First-principles data

non-crystalline germanium-tellurium-selenium (35 at.% Ge, 16 at.% Te and 49 at.% Se) / r²SCAN with HSE06's shift (remark: a learned potential made the glass) / refractive index at 1550 nm 2.941
non-crystalline germanium-antimony-tellurium (22 at.% Ge, 16 at.% Sb and 62 at.% Te) / r²SCAN with HSE06's shift (remark: a learned potential made the glass) / refractive index at 1550 nm 4.727
amorphous Ge32Sb32Se36 / r²SCAN with HSE06's shift (remark: a learned potential made the glass) / refractive index at 1550 nm 4.546
non-crystalline antimony-tellurium (42 at.% Sb and 58 at.% Te) / r²SCAN with HSE06's shift (remark: a learned potential made the glass) / refractive index at 1550 nm 4.923
amorphous Ge36Sb28Se36 / r²SCAN with HSE06's shift (remark: a learned potential made the glass) / refractive index at 1550 nm 4.482
non-crystalline germanium-antimony-tellurium (19 at.% Ge, 22 at.% Sb and 59 at.% Te) / r²SCAN with HSE06's shift (remark: a learned potential made the glass) / refractive index at 1550 nm 5.019
non-crystalline germanium-arsenic-antimony-selenium (14 at.% Ge, 19 at.% As, 36 at.% Sb and 31 at.% Se) / r²SCAN with HSE06's shift (remark: a learned potential made the glass) / refractive index at 1550 nm 4.486
non-crystalline indium-germanium-arsenic-tellurium (16 at.% In, 6 at.% Ge, 24 at.% As and 54 at.% Te) / r²SCAN with HSE06's shift (remark: a learned potential made the glass) / refractive index at 1550 nm 3.924